{"compound": "palladium diselenide", "space_group": "Pbca, no. 61", "method": "optPBE-vdW", "conventional cell volume [Å³]": 251.6, "number of atoms in the cell": 12, "volume per atom [Å³]": 20.97}
{"compound": "chalcopyrite lithium indium telluride", "space_group": "I-42d, no. 122", "method": "DFT-r2SCAN", "conventional cell volume (Z = 4) [Å³]": 534.2, "volume per atom [Å³]": 33.39}
{"compound": "Sr2AgMg", "space_group": "Amm2", "method": "MS-PBEl", "conventional cell volume [Å³]": 293.3, "number of atoms in the cell": 8}
{"compound": "CaV4O8", "space_group": "Cm, no. 8", "method": "DFT-r2SCAN", "conventional cell volume [Å³]": 276.9, "number of formula units Z": 2}